DFT results

Formula & Symmetry & Case & Method & Remark & Result \\
\hline
HfZr$_2$Ni$_3$PdAs$_4$ & Pm & - & r2SCAN & - & energy above the convex hull 47 meV per atom; crystal binding energy relative to isolated atoms 5.13 eV/atom; electronic density of states at the Fermi level N(E$_F$) 0.16 per eV per atom; bare linear specific-heat coefficient γ$_b$ 4.1 mJ/(mol K²); ρ 8.62 g/cm^3; formation energy with SOC -0.835 eV/atom \\
NbCr3Al2C2 & P3m1 & - & PBEsol+DMFT & - & γ 17.832 mJ/(mol K²) \\
BiMoO$_4$ & Cmcm & - & a learned potential, harmonic, at constant volume, without any electrons' part, on a structure that the potential relaxed and DFT didn't & - & harmonic heat capacity at 298 K by a learned potential 117.0 J/(mol K) \\
La3Co2Ge2 & Immm & - & r2SCAN & - & energy above the convex hull 131 meV per atom; crystal binding energy relative to isolated atoms 4.67 eV/atom; electronic density of states at the Fermi level N(E$_F$) 0.67 per eV per atom; bare linear specific-heat coefficient γ$_b$ 11.06 mJ/(mol K²); ρ 6.77 g/cm^3 \\
Pd$_2$AuIn & P4/mmm & - & PBEsol+DMFT & - & γ 1.704 mJ/(mol K²) \\
NdIr$_2$B$_2$ & Fddd & - & r2SCAN & 4f levels left out & energy above the convex hull 0.0 meV per atom; electronic density of states at the Fermi level N(E$_F$) 0.40 per eV per atom; bare linear specific-heat coefficient γ$_b$ 4.70 mJ/(mol K²); ρ 12.17 g/cm^3; formation energy with SOC -0.820 eV/atom \\
Mg2CrV3O8 & R-3 & - & r2SCAN+U & - & isochoric heat capacity C$_V$ at T = 50 K 15 J/(mol K); isochoric heat capacity C$_V$ at T = 100 K 69 J/(mol K); isochoric heat capacity C$_V$ at T = 200 K 186 J/(mol K); isochoric heat capacity C$_V$ at T = 298 K 253 J/(mol K); isochoric heat capacity C$_V$ at T = 600 K 321 J/(mol K); isochoric heat capacity C$_V$ at T = 1000 K 339 J/(mol K) \\
Y$_2$Al$_2$Ge$_2$C & I4/mmm & - & r2SCAN & - & energy above the convex hull 46 meV per atom; crystal binding energy relative to isolated atoms 5.01 eV/atom; electronic density of states at the Fermi level N(E$_F$) 0.11 per eV per atom; bare linear specific-heat coefficient γ$_b$ 1.82 mJ/(mol K²); ρ 5.10 g/cm^3 \\
Nb$_2$MnIn & P4/mmm & biaxial ε$_∥$ = -1.5%, (001) plane & PBEsol+DMFT & - & γ 10.612 mJ/(mol K²) \\
amorphous Sn36Zr26Mg20Ga18 oxide & - & - & r2SCAN+rVV10 & a learned potential made the glass & vibrational contribution to the entropy at room temperature 2.29 k_B per atom; ZPE 69.3 meV per atom \\
CrGa & Fd-3m & in the CrAl lattice & PBEsol+DMFT & - & γ 3.022 mJ/(mol K²) \\
Ru$_5$Ir & P4/mmm & - & PBEsol+DMFT & - & γ 17.706 mJ/(mol K²) \\